First-principles data

4H hexagonal elemental silver, +2% biaxial strain parallel to (0001) by HSE -> lowest zone-center optical phonon frequency (negative if imaginary) 47.58 cm⁻¹